Simulation summary

According to DFT-r2SCAN, the La-Au-Al compound LaAuAl (P-6m2, hexagonal) has a La 5d projected DOS at the Fermi level (states/eV per La atom) of 0.81, a La 4f projected DOS at the Fermi level (states/eV per La atom) of 0.087, an Au 5d projected DOS at the Fermi level (states/eV per Au atom) of 0.047 and an Al 3p projected DOS at the Fermi level (states/eV per Al atom) of 0.39. According to DFT-r2SCAN, rubidium silver sulfide (RbAg3S2) (C2/m, monoclinic) has a max. polar LO freq. of 270 cm⁻¹. At the DFT-r2SCAN level, the Mn-Pt-Al compound MnPt3Al2 (Imma, orthorhombic) shows a 3d-projected electron count per Mn site in the occupied bands of 5.5, a manganese 3d band centre (filled states only, Fermi level at zero) of -3.67 eV, a 5d-projected electron count per Pt site in the occupied bands of 9.1, a platinum 5d band centre (filled states only, Fermi level at zero) of -4.51 eV, a 3p-projected electron count per Al site in the occupied bands of 2.3 and an aluminum 3p band centre (filled states only, Fermi level at zero) of -5.21 eV. At the r²SCAN+rVV10 level, wurtzite MgTe shows an electron effective mass in the ab plane of 0.21 mₑ and an electron mass parallel to the c-axis of 0.19 mₑ. According to r²SCAN+U, CaGa2MoO6 (C2/c) has an electron band mass of 5.90 mₑ. According to DFT-PBEsol, the (010) surface of Pt5Cu7 (C2/m) (12.1 Å film) has a density of states within about 0.2 eV of the Fermi energy of 0.674 states/eV per atom. According to DFT-r2SCAN, the Fe-Co compound Fe7Co (Immm, orthorhombic) has a 3d-projected electron count per Fe site in the occupied bands of 6.8, an iron 3d band centre (filled states only, Fermi level at zero) of -2.38 eV, a 3d-projected electron count per Co site in the occupied bands of 7.8 and a cobalt 3d band centre (filled states only, Fermi level at zero) of -2.49 eV. At the DFT-r2SCAN level, ZnGeTeO6 (P312, trigonal) shows a r.m.s. amplitude of thermal vibration of Zn along the c-axis at T = 298 K of 0.086 Å, an rms displacement of Zn perpendicular to c at 298 K of 0.087 Å, a r.m.s. amplitude of thermal vibration of Ge along the c-axis at T = 298 K of 0.071 Å, an rms displacement of Ge perpendicular to c at 298 K of 0.056 Å, a r.m.s. amplitude of thermal vibration of Te along the c-axis at T = 298 K of 0.063 Å and an rms displacement of Te perpendicular to c at 298 K of 0.052 Å.